First-principles data

TiZr₁₅ (space group Pm3̄m) / PBEsol (remark: without LO-TO splitting) / highest zone-center phonon 186 cm-1
AlGeTe (space group R3̄m), at 600 kelvin / r2SCAN+rVV10 / median speed (heat carriers along the best direction) 1.6 km/s / median lifetime (heat carriers along the best direction) 21 ps
CaNiPdSi₂ (space group I4̄m2) / MS-B86bl / formation energy -0.64 eV/atom
V₃W (space group Fm3̄m), (110) surface plane, d_slab = 6.4 Å / HISS / work function 5.09 eV
Ru₃SnTi₂ (space group P4/mmm) / HSE06 / computed band gap with spin-orbit coupling 0.00 eV
Zr5AlSn3 (space group P63/mcm) / r²SCAN (remark: metallic, and in good metals electrons carry most of the heat) / electronic thermal conductivity by Wiedemann Franz at 300 K 11 W/(m K) / bulk over shear modulus 1.54 / longitudinal sound speed 5.41 km/s / transverse sound speed 3.19 km/s / mean sound speed 3.54 km/s / Debye temperature 379 K / minimum lattice thermal conductivity 0.85 W/(m K)
In₅Sr₂Zn₃ (space group Ibam) / r²SCAN / states at the Fermi level per eV per atom of its element (Sr 4d) 0.34 / states at the Fermi level per eV per atom of its element (Zn 3d) 0.009 / states at the Fermi level per eV per atom of its element (In 5s) 0.044 / states at the Fermi level per eV per atom of its element (In 5p) 0.37
CdCl₂Cs₂I₂ (space group I4/mmm) / r2SCAN+rVV10 shifted to the HSE06 gap / refractive index at long wavelengths 1.85 / electronic permittivity 3.40 / refractive index at 589 nm 1.90 / birefringence at long wavelengths 0.081 / birefringence at 589 nm 0.102 / Abbe number 23
MnFe2O5 (space group Cc) / r2SCAN+U / largest atomic moment 3.95 μB / magnetisation 0.00 T / lead of parallel spins over the best other order -134 meV per magnetic atom
AgNb₂Pd₃ (space group P4mm) / HSE06 (remark: doubtful: it includes the strain energy of another functional's geometry) / formation energy -0.27 eV/atom
BeHgCdS3 (space group Imm2) / SevenNet-0 (machine-learned potential) / formation energy -0.51 eV/atom
CuMg2InS4 (space group I-42m), Mg on Cu's site / r2SCAN with HSE06 band edges (remark: further charges may be stable) / unpaired electrons (charge +1) 0.00 / unpaired electrons (charge 0) 1
monoclinic HfO₂ (space group P2₁/c), S–Ba complex (S_{O}–Ba_{Hf}) / HSE06 / metastable transition level above valence band (0/-1) 3.18 eV / metastable transition level below conduction band (0/-1) 2.50 eV / metastable transition level above valence band (-1/-2) 2.33 eV / metastable transition level below conduction band (-1/-2) 3.36 eV
Bi₄O₁₁V₂ (space group P1̄), vacant O site (Va_{O}), most favourable growth environment for this defect, position 2i, (x, y, z) = (0.44, 0.81, 0.14) / r2SCAN with HSE06 band edges (remark: further charges may be stable) / formation energy with Fermi level at valence band top (charge +2) -3.61 eV / formation energy with Fermi level at valence band top (charge +1) -1.39 eV
CoGa₃Mg (space group Pnma) / r²SCAN / formation energy -0.12 eV/atom
FeMn₂Pd₈ (space group C2/m) / r²SCAN (remark: metallic, and in good metals electrons carry most of the heat) / bulk over shear modulus 2.79 / longitudinal sound speed 4.84 km/s / transverse sound speed 2.38 km/s / mean sound speed 2.67 km/s / Debye temperature 325 K / minimum lattice thermal conductivity 0.89 W/(m K)